Computed values

Task: estimate the r²SCAN result for monoclinic YAsO4 (space group No. 14).
Answer: conventional cell volume (Z = 4) 296.6 Å³

Task: estimate the r²SCAN+rVV10 result for rhombohedral Mg2TeSe (space group No. 160).
Answer: conventional cell volume (hexagonal axes) 354.7 Å³ and number of formula units Z 3

Task: estimate the GGA-PBE result for monoclinic HfZrN2 (space group No. 12).
Answer: unit cell volume 95.27 Å³ and number of formula units Z 2

Q: What does r²SCAN give for tetragonal SrBr2 (space group No. 85)?
A: The unit cell volume (Z = 10) is 977.7 Å³ and the volume per atom is 32.59 Å³.

Task: estimate the GGA-PBEsol result for tetragonal LiCu2P2 (space group No. 139).
Answer: volume of the unit cell 139.0 Å³ and number of formula units Z 2

Task: estimate the r²SCAN result for monoclinic ordered In0.8Al0.1Ga0.1P0.6As0.4 (space group No. 5).
Answer: cell volume V (40 atoms) 1025 Å³

Q: What does r²SCAN give for Ti4Pd (space group I4/mmm)?
A: The volume of the conventional unit cell (10 atoms) is 165.0 Å³.

Task: estimate the PET-OMat-S (machine-learned potential) result for tetragonal LaAlO3 (space group No. 140).
Answer: conventional cell volume (Z = 4) 222.5 Å³